Simulation summary

When Al2NiRh (I-4m2) is calculated with r²SCAN+rVV10, the density of states within about 0.2 eV of the Fermi level is 0.463 states/eV per atom and the mean Fermi velocity is 4.869 10⁵ m/s.
When PPdY (F-43m) is calculated with r2SCAN, the density is 6.194 g/cm³, the mean distance to the nearest neighbour is 2.701 Å, the lattice constant a is 6.237 Å and the mean distance from the P site to its 4 nearest neighbours is 2.701 Å.
When AgAl3CoNi (I4/mmm) is calculated with r2SCAN, the density of states within about 0.4 eV of the Fermi level is 0.478 states/eV per atom.
When C8H4BrN2OTl (P21/c) is calculated with r²SCAN with spin–orbit coupling, the valence spin splitting is 0.00 meV, the valence spin splitting coefficient α is 0.00 eV Å, the conduction spin splitting is 0.00 meV and the conduction spin splitting coefficient α is 0.00 eV Å.